Computed values

coesite (SiO2) (C2/c), +2.4% biaxial strain in the (100) plane, other dimensions held | DFT (r2SCAN) | ε_s: 5.0; vs measured: unstrained SiO2 (amorphous, fused silica): static permittivity 3.75 (293 K)
NpIrAl4Si2 (P4/mmm) | DFT (r2SCAN) | Np 6d projected DOS at the Fermi level (states/eV per Np atom): 0.27 | Np 5f projected DOS at the Fermi level (states/eV per Np atom): 0.63 | Ir 5d projected DOS at the Fermi level (states/eV per Ir atom): 0.068 | Al 3p projected DOS at the Fermi level (states/eV per Al atom): 0.17 | Si 3p projected DOS at the Fermi level (states/eV per Si atom): 0.13
Zr7As4 (C2/m) | DFT (PBEsol) | total e–ph coupling constant: 0.45 | relative contribution of the three lowest phonon branches to λ: 14 % | T_c: 0.62 K | anisotropic T_c: 0.75 K | superconducting transition temperature from the McMillan formula: 0.73 K | superconducting transition temperature from the Allen–Dynes formula: 0.74 K
LaMgGa3 (I-4m2) | DFT (r2SCAN) | CIE L*: 80 | a*: 0.00 | colour coordinate b*: -1 | C*: 1
Ba3Au4 (Cmcm) | DFT (r2SCAN) | average Bader volume per Ba atom: 28.0 Å^3 | average Bader volume per Au atom: 32.8 Å^3
Ga3Al3P5As (P2), Sn_Al center (next to 1 As and 3 P), 1 in 6 | PET-OMAD-S+D3(BJ) (machine-learned potential) | substitution energy: 1.00 eV
Mg(VO)2(PO4)2 (P21/c) | r2SCAN+U | average net Bader charge per Mg atom: 1.78 e | average net Bader charge per V atom: 2.24 e | average net Bader charge per P atom: 3.90 e | average net Bader charge per O atom: -1.41 e
ZnMnSnO4 (P4122) | r2SCAN+U | highest lattice vibrational frequency: 653 cm-1 | mean phonon frequency: 331 cm-1 | Debye temperature from the first moment of the phonon density of states: 634 K | widest gap in the phonon density of states: 0 cm-1 | E_ZPE: 61.5 meV per atom | specific isochoric heat capacity c_v at T = 298 K: 0.456 J g⁻¹ K⁻¹
CsPrS2 (R-3m), electron carriers | r2SCAN + SOC | absolute Seebeck coefficient S(T = 300 K) at doping level N = 1e+18 cm⁻³: -522 μV K⁻¹ | absolute Seebeck coefficient S(T = 300 K) at doping level N = 1e+19 cm⁻³: -326 μV K⁻¹ | absolute Seebeck coefficient S(T = 300 K) at doping level N = 1e+20 cm⁻³: -146 μV K⁻¹ | absolute Seebeck coefficient S(T = 300 K) at doping level N = 1e+21 cm⁻³: -39 μV K⁻¹
NiTi3S6 (P-31c) | DFT (r2SCAN) | density of states at the Fermi level: 0.42 per eV per atom
Na3NiH5 (Cmcm) | DFT (r2SCAN) | bulk modulus B_0: 33 GPa
Sc2AlN3 (P-3m1), -1.5% biaxial strain in the (0001) plane, other dimensions held | HSEsol | theoretical min. direct gap: 2.905 eV | E(ε) − E(0): 9.465 meV per atom | average in-plane stress (tensile positive): -9.970 GPa
amorphous 40.4HfO2–31.7TiO2–18.6SiO2–9.3Y2O3 (mol%) | DFT (r2SCAN) (remark: a learned potential made the glass) | ε(0): 17.315
CaHgSi (Cmcm) | DFT (r2SCAN) | Ca 3d projected DOS at the Fermi level (states/eV per Ca atom): 0.36 | Hg 5d projected DOS at the Fermi level (states/eV per Hg atom): 0.010 | Si 3p projected DOS at the Fermi level (states/eV per Si atom): 0.24
Ba2ZnIn4Ga3 (P-4m2) | DFT (r2SCAN) | interband contribution to ε_2 at 3 eV: 15 | interband contribution to ε_2 at 5 eV: 4.5
V2Ni9Ag (P4/mmm) | DFT (r2SCAN) | density of states at the Fermi level: 0.37 per eV per atom
RuGa3 (P42/mnm) | hybrid DFT (HSE06) | theoretical band gap: 0.80 eV
cubic antiperovskite MgNi3C | DFT (r2SCAN) | Curie point: 33 K | mean-field ordering temperature: 38 K | Curie–Weiss temperature: 38 K | bandwidth of spin-wave excitations: 152 meV
Sr2AgAu3As4 (P-4m2) | DFT (r2SCAN) | average Bader volume per Sr atom: 19.3 Å^3 | average Bader volume per Ag atom: 20.0 Å^3 | average Bader volume per Au atom: 24.5 Å^3 | average Bader volume per As atom: 22.5 Å^3
LuScO2 (R-3m) | DFT (r2SCAN) | average net Bader charge per Lu atom: 2.16 e | average net Bader charge per Sc atom: 0.81 e | average net Bader charge per O atom: -1.49 e
Ge3Si4 (R-3m), neutral Ge_i center, 42-atom cell | hybrid DFT (HSE06) | theoretical largest E_g near the Fermi energy: 0.358 eV | theoretical ε(lowest unoccupied) − ε(highest occupied): 0.358 eV
ordered Zr0.5Ti0.5Ag2 (P4/mmm) | DFT (r2SCAN) (remark: elastically unstable) | C11: 127 GPa | C12: 131 GPa | C13: 93.6 GPa | C33: 173 GPa | C44: 61.5 GPa | C66: 95.2 GPa
RbMn4O8 (P2/m) | DFT (r2SCAN) | crystallographic density D_x: 5.08 g cm⁻³ | decomposition energy (negative if stable): 4 meV per atom | cohesive energy per atom: 4.88 eV/atom
TaIrCuAl (F-43m) | DFT (r2SCAN) | electron density-of-states effective mass: 0.76 m0 | N_c at 300 K: 1.7e+19 per cm³ | gap to the next-higher conduction band: 0.15 eV | hole effective mass m_p*: 1.0 m0 | m_dh*: 5.4 m0 | N_v at 300 K: 3.2e+20 per cm³
RbAg5Se3 (P4/nbm) | DFT (r2SCAN) | C11: 49.1 GPa | C12: 36.8 GPa | C13: 30.6 GPa | C33: 54.3 GPa | C44: 11.2 GPa | C66: 21.1 GPa
Mg6LaHf (P4/mmm) | BLYP | formation enthalpy: 0.03 eV/atom
Hf2Si (I4/mcm), at 600 K | DFT (r2SCAN) | third-order anharmonic force in classically sampled thermal configurations as a percent of the harmonic force: 15 | 4ph percentage of the scattering rate of heat-carrying modes: 29 | coherences' conductivity κ_C as a percentage of total lattice thermal conductivity: 0.00
SrCa2Ag2Ge2 (R-3m) | DFT (r2SCAN) | size of the Ge NMR quadrupolar coupling C_Q: 3.50 MHz | highest Ge NQR frequency: 0.584 MHz
Mg5Pd2Ga5 (C2/m) | DFT (r2SCAN) | C11: 109 GPa | C12: 44.9 GPa | C13: 54.5 GPa | C22: 140 GPa | C23: 45.5 GPa | C33: 122 GPa
CdCN2 (R-3m), Si_N center, in equilibrium with the phases into which the crystal would decompose | r2SCAN with HSE06 band edges | formation energy (E_F = E_g/2): 6.83 eV
RhCuZnGa (Pmmm) | DFT (r2SCAN) | ε_1 at 633 nm: -4.8 | dielectric loss factor ε″ at 633 nm wavelength: 7.8
C16H16O14U (P-1) | r2SCAN+rVV10 | EFG V_zz (U): 98.4 ×10²¹ V/m² | electric field gradient asymmetry η at the uranium nucleus: 0.18